Computed values

tantalum trifluoride (TaF₃) [Immm], start: r²SCAN | G0W0@r²SCAN | τe at 2 eV (G₀W₀): 1.5 fs | mean free path for inelastic scattering of 2 eV electrons at the G0W0 level: 1.1 nm | G0W0 hole lifetime at 2 eV: 1.3 fs | inelastic mean free path (IMFP) of 2 eV holes from G₀W₀: 0.9 nm | mean free path for inelastic scattering of 5 eV electrons at the G0W0 level: 0.4 nm
Au2 Ca1 Si1 [Cmcm] | G0W0@r²SCAN | τe at 2 eV (G₀W₀): 6.0 fs | mean free path for inelastic scattering of 2 eV electrons at the G0W0 level: 3.7 nm | mean free path for inelastic scattering of 5 eV electrons at the G0W0 level: 0.7 nm | G0W0 hole lifetime at 2 eV: 6.0 fs | inelastic mean free path (IMFP) of 2 eV holes from G₀W₀: 3.82 nm
C3 Ti4 [R3̄m], start: r²SCAN | G0W0@r²SCAN | τe at 2 eV (G₀W₀): 5.0 fs | mean free path for inelastic scattering of 2 eV electrons at the G0W0 level: 1.5 nm | G0W0 hole lifetime at 2 eV: 9.0 fs | inelastic mean free path (IMFP) of 2 eV holes from G₀W₀: 3.0 nm | mean free path for inelastic scattering of 5 eV electrons at the G0W0 level: 0.4 nm
Bi2 Zr1 [Pnnm] | G0W0@r²SCAN | τe at 2 eV (G₀W₀): 8.8 fs | mean free path for inelastic scattering of 2 eV electrons at the G0W0 level: 1.7 nm | mean free path for inelastic scattering of 5 eV electrons at the G0W0 level: 0.4 nm | G0W0 hole lifetime at 2 eV: 10.4 fs | inelastic mean free path (IMFP) of 2 eV holes from G₀W₀: 2.9 nm